DFT results

Formula  Symmetry  Case  Functional  Remark  Result
Cu6GaO8  Fm-3m  (111)-oriented surface, terminated by O over 3 Cu  r²SCAN  -  work function 4.6 eV
AuSn5As4  I4/mmm  -  r²SCAN+rVV10  -  energy of formation -0.1 eV/atom
Bi3ScO6  R-3  Ag interstitial defect  r²SCAN, against HSE06's band edges  -  defect's donor level, below the conduction-band bottom 0.92 eV; defect's acceptor level, above the valence-band top 2.55 eV; defect's deepest level, from the nearer band edge 0.92 eV
BaInPdCd  R3m  -  PBEsol  without LO-TO splitting  top optical phonon 158 cm-1